First-principles data

When CuZnSSe (space group #156) is calculated with PET-OMat-S (machine-learned potential), the unit cell volume (Z = 1) is 81.89 Å³.